Computed values

* Mn3OF5 (P-1): HSE06 hybrid DFT calculated minimum direct band gap 1.77 eV
* RhAc3O7 (Cmcm): r2SCAN meta-GGA formation enthalpy -2.8 eV atom⁻¹